Computed values

PBE run on Mn₂STe (No. 6), uniaxially strained by +1.5% along [100] (remark: doubtful: the gap is so narrow that the bands may be inverted) finished: mh* (harmonic average over directions) = 0.501 m_e
PET-MAD-S 1.6 (machine-learned potential) run on TiRuAgGa (No. 119) finished: G_VRH = 46.34 GPa, E_VRH = 126.9 GPa, stiffness matrix element C11 = 203.7 GPa, stiffness matrix element C12 = 173.6 GPa, stiffness matrix element C13 = 125.3 GPa, stiffness matrix element C33 = 210.9 GPa
r2SCAN+U run on CaScMoO4 (Pnma) finished: magnetic moment = 0.0 Bohr magnetons per atom
r²SCAN run on Zr₃Hf (No. 221) finished: intrinsic resistivity at 300 K = 35 μΩ-cm
PBEsol, harmonic run on RbLiLu₂O₄ (No. 166), element: Li finished: PBEsol frequency of the lowest zone-center optical mode (imaginary given as negative) = 43 cm⁻¹, highest Γ-point phonon frequency without LO-TO splitting (PBEsol) = 532 cm⁻¹, lowest phonon frequency at cell-doubling q-points (PBEsol, negative if imaginary) = 27 cm⁻¹, most negative phonon frequency (PBEsol, 0 if no imaginary modes) = -23 cm⁻¹, upper edge of the PBEsol phonon spectrum = 553 cm⁻¹
PBEsol run on hexagonal diamond Si finished: G_VRH = 60.03 GPa, E_VRH = 148.5 GPa, stiffness matrix element C11 = 184.5 GPa, stiffness matrix element C12 = 55.48 GPa, stiffness matrix element C13 = 38.69 GPa; vs lab value: Si (Fd-3m): shear modulus 68.1 GPa (treated as isotropic solid); Si (phase not stated): Young's modulus 160 GPa (membrane material)
r²SCAN run on LaBiAl₂O₆ (No. 132) finished: calculated direct band gap = 3.497 eV
HSE06@PBE run on β-GaS (No. 194), 2D slab, 1L finished: conduction band minimum below the vacuum level = 3.5 eV